{"compound": "LaUSe5", "space_group": "Pmmn, orthorhombic", "method": "DFT (r2SCAN)", "unit cell volume [Å³]": 340.8, "number of atoms in the cell": 14}
{"compound": "NiTi2V2N3", "space_group": "Cmcm, orthorhombic", "method": "DFT (r2SCAN)", "unit-cell volume (32 atoms) [Å³]": 320.0}
{"compound": "Ti5HfN6", "space_group": "P-3m1, trigonal", "method": "DFT-PBEsol", "volume of the conventional unit cell (Z = 1) [Å³]": 115.9}
{"compound": "CoPtAsO6", "space_group": "P-31c, trigonal", "method": "r2SCAN+U", "volume of the conventional unit cell [Å³]": 185.8, "number of atoms in the cell": 18}